[PET-MAD-S 1.6 (machine-learned potential)] PbCdS2 [P3m1], at 1 GPa: volume = 29.2 Å³ per atom
[r²SCAN0] CrF6Ni [R-3, rhombohedral], -1% isotropic strain within the (0001) plane: volume = 11.4 Å³ per atom
[DFT-HSE06] VPtGa [Cmcm], -1.5% uniaxial strain along [010]: volume = 14.9 Å³ per atom
[DFT-PBEsol] Lu2Ni3Ru [R-3m, rhombohedral], -1.2% isotropic strain within the (10-10) plane: volume = 14.6 Å³ per atom
[DFT-PBEsol] wolframite-type GaO4Ta [P2/c, monoclinic]: volume = 10.6 Å³ per atom
[DFT-HSE06] Ag2La2O5 [C2/m, monoclinic], -4.5% isotropic strain within the (100) plane: volume = 14.5 Å³ per atom
[SevenNet-l3i5 (machine-learned potential)] LaSc5O9 [Cm]: volume = 12.2 Å³ per atom
[DFT-r2SCAN] AuNb6Ta [Amm2, orthorhombic]: volume = 17.9 Å³ per atom